At the HSE06 level, a Cd–N defect pair (Cd<sub>In</sub>–N<sub>P</sub>) in ZB indium phosphide shows a net spin moment (charge -1) of 0 μB.

At the HSE06 level, an As–Ca defect pair (As<sub>N</sub>–Ca<sub>Ga</sub>) in α-gallium nitride (remark: As_N–Ca_Ga can rearrange into a lower defect) shows a net spin moment (charge +3) of 0 μB, a net spin moment (charge +2) of 1 μB, a net spin moment (charge +1) of 0 μB, a net spin moment (charge 0) of 1 μB and a net spin moment (charge -1) of 0 μB.